Compound & Functional & Result \\
\hline
P63/mmc Ru(10-10) on Pm-3m CoAl(110) & r2SCAN+rVV10 & work of separation 4.60 J/m²; shortest distance across 2.34 Å; contact potential -0.145 eV \\
AgInS$_2$ (101)/rhombohedral InSe (0001) junction & r2SCAN+rVV10 & work of separation 0.24 J/m²; shortest distance across 3.18 Å; interface dipole 0.21 eV \\